| compound | space group | method | states at the Fermi level [per eV per atom] |
|---|---|---|---|
| tetragonal AsMg2Pd8 | P4/mmm, No. 123 | r2SCAN | 0.51 |